Computed values

At the optB88-vdW level, K2MgCl4 (I4/mmm) shows a formation energy from the elements of -2.43 eV atom⁻¹.
According to PET-MAD-S 1.6 (machine-learned potential), NbCu (I41/amd) has a formation energy from the elements of 0.25 eV atom⁻¹.
According to DFT-r2SCAN, LiMn3O4 (P-4m2) has a formation energy from the elements of -2.02 eV atom⁻¹.
At the DFT-r2SCAN level, barium silver germanide (BaAgGe) (P-6m2, No. 187) shows a formation energy from the elements of -0.44 eV atom⁻¹.
At the DFT-r2SCAN level, ZnGa3Sb3Te (Pmm2, No. 25) shows a formation energy from the elements of -0.29 eV atom⁻¹.
According to DFT-HSE06, lithium strontium nickel nitride (LiSr2NiN2) (Pmmm, No. 47) has a formation energy from the elements of -0.47 eV atom⁻¹.
At the DFT-r2SCAN level, lutetium nickel gallium germanide (LuNiGaGe) (Cmcm, No. 63) (no spin) shows a formation energy from the elements of -0.65 eV atom⁻¹.
At the DFT (LDA) level, ScSbSeTe2 (C2/m, No. 12) shows a formation energy from the elements of -0.79 eV atom⁻¹.
At the r²SCAN+rVV10 level, strontium lanthanum tantalum oxide (Sr2LaTaO6) (P21/c, No. 14) shows a formation energy from the elements of -3.43 eV atom⁻¹.
According to DFT-r2SCAN, zirconium vanadium beryllium boride (ZrV2Be2B2) (Cmmm, No. 65) has a formation energy from the elements of -0.49 eV atom⁻¹.
At the r²SCAN+rVV10 level, La3P2I (Immm, No. 71) shows a formation energy from the elements of -1.69 eV atom⁻¹.
At the DFT-r2SCAN level, B2 ScMg (Pm-3m, No. 221) shows a formation energy from the elements of -0.04 eV atom⁻¹.
At the DFT-PBE level, the Nb-Ru-Rh-Ga compound NbRuRhGa (P4mm, No. 99) shows a formation energy from the elements of -0.44 eV atom⁻¹.
At the r²SCAN+rVV10 level, zinc hydroxide fluoride (Pnma, No. 62) shows a formation energy from the elements of -1.82 eV atom⁻¹.
At the AM05 level, ordered LiTa0.5Nb0.5O3 (R3, No. 146) (remark: doubtful: it includes the strain energy of another functional's geometry) shows a formation energy from the elements of -2.59 eV atom⁻¹.
According to DFT-PBE, hexagonal Laves phase YRu2 has a formation energy from the elements of -0.30 eV atom⁻¹.
According to DFT-r2SCAN, TiAgCuAl (P4mm) has a formation energy from the elements of -0.16 eV atom⁻¹.
According to DFT-r2SCAN, BaSrRu2O6 (I4/mmm) has a formation energy from the elements of -2.02 eV atom⁻¹.
At the DFT-r2SCAN level, lutetium tantalum nitride (LuTaN2) (P63/mmc, No. 194) shows a formation energy from the elements of -1.73 eV atom⁻¹.
At the r²SCAN+D4 level, bismuth titanium sulfide (Bi2Ti2S5) (P-3m1, No. 164) shows a formation energy from the elements of -0.99 eV atom⁻¹.
At the DFT-r2SCAN level, thallium bismuth titanium oxide (TlBiTi2O6) (I4mm, No. 107) shows a formation energy from the elements of -2.41 eV atom⁻¹.
At the DFT-r2SCAN level, Be5Al (F-43m) shows a formation energy from the elements of 0.09 eV atom⁻¹.
At the DFT-r2SCAN level, rhenium manganese boride (ReMnB4) (P-6m2, No. 187) shows a formation energy from the elements of -0.34 eV atom⁻¹.
At the r²SCAN+rVV10 level, hexagonal rhodium monoboride shows a formation energy from the elements of -0.43 eV atom⁻¹.